{"formula": "CsBiF4", "sg": "P-3m1, #164", "xc": "HSE06", "average volume per atom [Å3/atom]": 20.1}